Simulation summary

Q: What does r2SCAN give for NbCrGe (P-62m)?
A: The net magnetic moment is 2.4 μB per formula unit.

Q: What does vdW-DF-cx give for UPd5Al2 (I4/mmm)?
A: The total spin moment is 2.15 μB/formula unit.

Q: What does r2SCAN give for K3SrF7 (Cm)?
A: The net magnetic moment is 0.00 μB per formula unit.

Task: estimate the PBE result for GaTeI (Pmn2_1).
Answer: total magnetic moment 0.00 μB/formula unit

Q: What does r2SCAN+U give for Y7TiW7SiO32 (P1) (remark: the magnetic order is undecided)?
A: The net magnetic moment is 3.00 μB per formula unit.

Task: estimate the BEEF-vdW result for CoF2 (P4_2/mnm) (remark: in its own antiferromagnetic order).
Answer: magnetic moment 0.00 μB/formula unit

Task: estimate the vdW-DF-cx result for MnRuAs4 (P2/m) (remark: other calculations of this phase find no net moment).
Answer: net magnetic moment 1.00 μB/formula unit

Q: What does r2SCAN give for Pt6AlSn5 (P-62m)?
A: The total spin moment per formula unit is 0.00 μB.

Q: What does rMS-RPBEl give for KCrTe2 (R-3m)?
A: The total spin moment per formula unit is 3.0 μB.

Q: What does PBEsol give for MnPd3Pt2 (C2) (remark: not the ground state)?
A: The total magnetic moment is 4.48 μB/formula unit.

Task: estimate the PBEsol+SOC result for VW3Se7Te (P3m1) (remark: another spin order may be lower).
Answer: total spin moment 0.83 μB/formula unit

Q: What does r2SCAN give for BaSrNdAlSe5 (Fmmm) (remark: 4f moments left out)?
A: The net magnetisation per formula unit is 0.00 Bohr magnetons.

Q: What does r2SCAN give for Ca2TiGeN4 (I-4)?
A: The net moment is 0.00 μB/formula unit.

Q: What does r2SCAN+rVV10 give for BiInTe3 (P21/m)?
A: The net magnetic moment is 0.00 μB per formula unit.

Q: What does PBE give for RuCo2Pt3Ni2 (P4mm) (remark: another spin order may be lower)?
A: The net moment per formula unit is 3.92 μB.

Task: estimate the r2SCAN+U result for Li3FeF6 (R3) (remark: the magnetic order is undecided).
Answer: total magnetic moment 0.00 μB/formula unit

Task: estimate the HSE06 result for K2NiCl4 (I4/mmm) (remark: other calculations of this phase find no net moment).
Answer: total magnetic moment 2.00 μB/formula unit

Q: What does r2SCAN give for SrNiP (P6_3/mmc)?
A: The magnetic moment is 0.00 μB per formula unit.

Q: What does HSE06 give for SrCa3GeSi (P21/m)?
A: The total spin moment per formula unit is 0.00 μB.

Task: estimate the r2SCAN result for CaNi4Ge2 (P4_2/mnm).
Answer: total magnetic moment per formula unit 0.00 μB

Q: What does PBEsol give for Zr3NiPt2In2Te (Imm2)?
A: The magnetic moment is 0.00 μB/formula unit.

Q: What does PBE give for Pd5Ga3 (Cmmm)?
A: The magnetic moment is 0.00 μB/formula unit.

Task: estimate the r2SCAN+rVV10 result for BaSrSb (I4/mmm).
Answer: magnetic moment 0.00 μB per formula unit

Task: estimate the r2SCAN result for CeEuAu2 (P2_1/m).
Answer: total magnetic moment 8.5 μB per formula unit

Task: estimate the r2SCAN+rVV10 result for GdHg11PSe4S7 (Pc) (remark: the magnetic order is undecided).
Answer: total magnetic moment per formula unit 0.00 μB

Q: What does r2SCAN give for UCo2BeSi (P4/nmm) (remark: the magnetic order is undecided)?
A: The total spin moment per formula unit is 0.38 μB.

Task: estimate the r2SCAN+U result for Rb3NiPd2F9 (P-3m1).
Answer: magnetic moment 0.00 μB/formula unit

Q: What does PBEsol give for La2AlGe2 (Immm)?
A: The total spin moment is 0.00 μB per formula unit.

Q: What does r2SCAN+rVV10 give for CdNiC2O6 (R-3) (remark: another spin order may be lower)?
A: The total magnetic moment is 2.0 μB per formula unit.

Task: estimate the r2SCAN result for Li3Ta3Se4S2 (R3m).
Answer: total spin moment per formula unit 0.00 μB

Q: What does r2SCAN give for Y2Zr3Ga4 (P21/c)?
A: The total magnetic moment is 2.21 μB per formula unit.

Q: What does r2SCAN give for RbFe2F6 (I4_1)?
A: The total magnetic moment is 0.00 μB/formula unit.